Computed values

With PET-OMat-S (machine-learned potential), we obtain for Al₅NAs₄ (space group Imm2) a lowest optical phonon at the zone centre (negative if imaginary) of 76.64 cm⁻¹.
With r2SCAN, we obtain for AcPd₄Al (space group Cmmm) a volume of 18.8 Å³/atom.
With r2SCAN, we obtain for ZrCuSi2 (space group I4/mmm) a unscreened plasma energy of free electrons of 4.27 eV, a least unscreened plasma energy over polarisations of 2.89 eV, a lowest plasmon of 18.00 eV, a sunlight absorbed by an opaque piece of 43 %, a daylight through a 10 nm film of 21 % and a width of hyperbolic range of 0.00 eV.
Calculations on PtSn on AlGaN2(0001) with r2SCAN yield an interface energy of 1.76 J/m².
Calculations on conduction electrons in BaTe₂ (space group I4/mcm) with HSE06 + spin-orbit coupling yield a Seebeck coefficient at 900 K (doping 1e+18 per cm³) of -686 μV/K, a Seebeck coefficient at 900 K (doping 1e+19 per cm³) of -540 μV/K, a Seebeck coefficient at 900 K (doping 1e+20 per cm³) of -345 μV/K and a Seebeck coefficient at 900 K (doping 1e+21 per cm³) of -166 μV/K.
With anisotropic Eliashberg theory in PBEsol, we obtain for Y₃Pd₂ (space group R3̄) a superconducting temperature by anisotropic Eliashberg theory of 1.9 K.
Calculations on Mg₂Ga₂S₅ (space group P3̄m1) (at 600 K) with r2SCAN+rVV10 yield a lattice thermal conductivity of 4.6 W/(m K), an isotopically pure lattice thermal conductivity of 4.6 W/(m K), a lattice thermal conductivity in 100 nm grains of 3.6 W/(m K), a lattice thermal diffusivity of 2.3 mm²/s, an isochoric heat capacity of 2.01 MJ/(m³ K) and a heat capacity weighted anharmonic linewidth percent of frequency of 3.2.
With r2SCAN+rVV10, we obtain for C₂₀H₂₂B₂N₂O₁₄ (space group P1̄) an electron mass (along a) of 2.9 m_e.
Calculations on Sn₃Se₄(0 0 1) (space group C2/m) (Sn termination above Se) with r2SCAN+rVV10 yield a work function of 4.34 eV.
With r2SCAN, we obtain for AgMg2AlS4 (space group I-42m) a powder d of 1.30 pm/V, a largest d with pump and harmonic polarised alike of 1.78 pm/V and a Miller ratio of 0.032 pm/V.
Calculations on ScFeAl₄ (space group Pmma) with r2SCAN yield a formation energy of -0.34 eV/atom.
Calculations on CaGeIrO₅ (space group C2/c) with r2SCAN (remark: elastically unstable) yield an elastic constant (C44) of 12.4 GPa, an elastic constant (C55) of 85.1 GPa, an elastic constant (C66) of 1.6 GPa, an elastic constant (C15) of 38.6 GPa, an elastic constant (C25) of 7.9 GPa and an elastic constant (C35) of -30.2 GPa.
Calculations on ordered ZnZr₀.₇₅Ti₀.₂₅N₂ (space group P3m1) with PBEsol yield a formation energy of -0.99 eV/atom.
With r2SCAN, we obtain for Zr4CN3 (space group R-3m) a net magnetic moment of 0.00 μB/atom.
Calculations on Nb substituting for Si in Ba3SiO5 (space group I4/mcm) (1 in 4) with vdW-DF-cx (remark: doubtful: it includes the strain energy of another functional's geometry) yield a substitution energy of 3.12 eV.
With r2SCAN, we obtain for Sr₄Pd₄Si (space group P4₂/n) a formation energy of -0.61 eV/atom.